Computed values

a-In40O60, fluorine interstitial, site-to-site average by r2SCAN (remark: the same calculation in HSE06 failed its lab check; a learned potential made the glass) → transition level above valence band (0/-1) 0.36 eV